Computed values

- C12H22Er2O23 [P1, no. 1]: r²SCAN+rVV10 Er 5d orbital occupancy per atom 1.2, occupied Er 5d band center relative to the valence band maximum -3.69 eV, H 1s orbital occupancy per atom 0.5, occupied H 1s band center relative to the valence band maximum -6.06 eV, C 2p orbital occupancy per atom 2.2, occupied C 2p band center relative to the valence band maximum -5.44 eV
- ScNi2 on In2AsP(001): r2SCAN specific interfacial energy -0.17 J m⁻²